Calculations on monoclinic AgZnBSe3 (P21) with r2SCAN+rVV10 yield a net spin moment of 0.0 Bohr magnetons per atom.

With r2SCAN+rVV10, we obtain for triclinic C4H3Cl4O4Rb (P-1) a 2p orbital population per O atom (occupied states) of 4.7, a mean energy of the filled oxygen 2p states measured from the valence band edge of -3.20 eV, a 3p orbital population per Cl atom (occupied states) of 5.1 and a mean energy of the filled chlorine 3p states measured from the valence band edge of -2.17 eV.